First-principles data

Y2CoTiO6 [P21/c]; r²SCAN+U; shear modulus 81.8 GPa; Young's modulus 214 GPa; Poisson ratio 0.31; density 5.55 g/cm³; hydrostatic bulk modulus 183 GPa; universal anisotropy index 0.20
Ca4AsS2Cl [I4/mmm]; r2SCAN; electron density of states mass 0.77 m_e; effective density of conduction states at 300 K 1.7e+19 per cm³; distance to the next conduction band 0.00 eV; hole mass 0.70 m_e; hole density of states mass 1.1 m_e; effective density of valence states at 300 K 2.9e+19 per cm³
Cr6PdPtN2 [Fm-3m]; HSE12s; volume 11.1 Å³ per atom
Hf5Zr3N2 [Ibam]; r2SCAN; electrons outside the atoms per formula unit 0.04
ordered Ta0.5Nb2.5C2 [C2/m]; r2SCAN; density 8.83 g/cm³; energy above competing phases 56 meV/atom; cohesive energy 7.67 eV/atom; states at Fermi level 0.28 per eV per atom
YbPdF6 [R-3]; r2SCAN; energy above hull 84 meV/atom; cohesive energy 4.14 eV/atom; density 5.53 g/cm³; formation energy with spin-orbit coupling -2.736 eV/atom
ZnHOF [Pmn21]; evGW0@r²SCAN; computed smallest direct gap 6.267 eV
Pb4Lu2O7 [Iba2]; r²SCANh; volume 18.8 Å³ per atom
Mg31NiO32 [Pm-3m]; r²SCAN+U; site moments (Ni) 1.69 μB
Rb2LaLuTe4 [P2/m]; MS1; hole mass (harmonic mean over directions) 0.434 m_e
Ba4Zn4N [I4/mmm]; r2SCAN; shear modulus 14.0 GPa; Young's modulus 35.6 GPa; Poisson ratio 0.27; density 5.04 g/cm³; hydrostatic bulk modulus 25.5 GPa; universal anisotropy index 0.14
La2InGe [Amm2]; SevenNet-0 (machine-learned potential) (remark: without LO-TO splitting); top optical phonon 131 cm⁻¹
La2RhIr3Si4 [P-4m2]; r2SCAN; reflectance (450 nm) 41 %; reflectance (550 nm) 49 %; reflectance (633 nm) 50 %; reflectance (650 nm) 51 %
YScN2 [P4/mmm], electrons; r²SCAN+SOC (remark: The undoped crystal's own electrons and holes change the coefficient by 10 μV/K or more up to 10¹⁸ per cm³ at 600 K and up to 10¹⁹ at 900 K, and the second set's often at heavier doping and lower temperature too. Those values hang on the gap, and on giving electrons and holes the same relaxation time. r2SCAN usually makes a gap too narrow. HSE06 gives these bands a gap of 0.97 eV); highest power factor over relaxation time (300 K) 9.7 ×10¹⁰ W/(m K² s); highest power factor over relaxation time (600 K) 26 ×10¹⁰ W/(m K² s); highest power factor over relaxation time (900 K) 47 ×10¹⁰ W/(m K² s)
rhombohedral InSe(0001)/SrHCl(001) heterostructure; r²SCAN+rVV10 with HSE06 band edges; valence offset (film less substrate) 1.30 eV; conduction offset (film less substrate) -2.62 eV
BaMg2CoGa [P4/mmm]; r2SCAN; mean interband ε2 from 800 to 2500 nm 16